rock-salt cadmium sulfide (Fm-3m) by r2SCAN+D4 => unit-cell volume 160.2 Å³, number of atoms in the cell 8, volume per atom 20.02 Å³
ordered Al0.75Ga0.25As0.5Sb0.5 (C2) by GGA-PBEsol => volume of the conventional unit cell (16 atoms) 411.7 Å³
Cs4BeAs2 (R-3m) by DFT-LDA => conventional cell volume (hexagonal axes, Z = 3) 819.4 Å³, volume per atom 39.02 Å³
triiron aluminide (Fm-3m) by r²SCAN => cell volume 193.6 Å³, number of formula units Z 4
Tl3CdSbO5 (P-1) by r2SCAN+rVV10 => cell volume V (20 atoms) 353.0 Å³, volume per atom 17.65 Å³
Nb6C (P-31m) by HSE => conventional cell volume 116.7 Å³, number of atoms in the cell 7
ScVO3 (Ibca) by r²SCAN => unit-cell volume 886.4 Å³, number of formula units Z 16, volume per atom 11.08 Å³
Ni2SiTe4 (R-3m) by r2SCAN+rVV10 => cell volume V (hexagonal axes) 1383 Å³, number of atoms in the cell 63
InHf2SbO8 (Pc) by r²SCAN => cell volume V (Z = 2) 292.1 Å³
NbMoGe2Si2 (Pm) by GGA-PBE => cell volume V 188.9 Å³, number of formula units Z 2
IrPtCu2Al4 (Cmm2) by r2SCAN+SOC => unit-cell volume 216.7 Å³, number of formula units Z 2
CaSrF2 (C2/m) by r²SCAN => volume of the conventional unit cell 178.7 Å³, number of formula units Z 2
distrontium silicide (Pnma) by GGA-PBEsol => unit cell volume (12 atoms) 383.7 Å³
Cs2LiSb (Cmcm) by PET-MAD-S 1.6 (machine-learned potential) => unit cell volume 696.1 Å³, number of atoms in the cell 16
Ba3GeO5 (P-43m) by r²SCAN => volume of the unit cell 172.8 Å³, number of atoms in the cell 9
SrNi2Ga3 (P6/mmm) by LAK => unit cell volume (6 atoms) 105.2 Å³
B3As2N (P3m1) by SevenNet-l3i5 (machine-learned potential) => unit cell volume 66.60 Å³, number of atoms in the cell 6
MgHf4N5 (I4/m) by r²SCAN => conventional cell volume 226.8 Å³, number of formula units Z 2
CaPtP (I4_1md) by TM => volume of the unit cell 230.6 Å³, number of formula units Z 4
TlIn11Hf2(BO3)14 (R-3) by r²SCAN => unit cell volume (hexagonal axes) 2302 Å³, number of atoms in the cell 210, volume per atom 10.96 Å³
CaNbB4 (P6/mmm) by HSE => unit cell volume 62.14 Å³, number of atoms in the cell 6, volume per atom 10.36 Å³
Co2SbAsS2 (P2_1) by PET-MAD-S 1.6 (machine-learned potential) => conventional cell volume (Z = 2) 186.6 Å³
Ga3AlP2Sb2 (Fmm2) by PET-OMat-S (machine-learned potential) => volume of the unit cell 1614 Å³, number of formula units Z 8
CaAl2SnO6 (R3) by r²SCAN => volume of the conventional unit cell (hexagonal axes, Z = 3) 308.5 Å³